GeC (R3m)
functional: DFT (r2SCAN)
volume of the unit cell (hexagonal axes): 357.9 Å³
number of formula units Z: 15